Simulation summary

With r2SCAN, we obtain for a neutral native W interstitial in C2 Nb1 Ta2 W1 in P3m1 (supercell of 24 atoms) a density of states within about 0.4 eV of the Fermi energy of 0.398 states/eV per atom.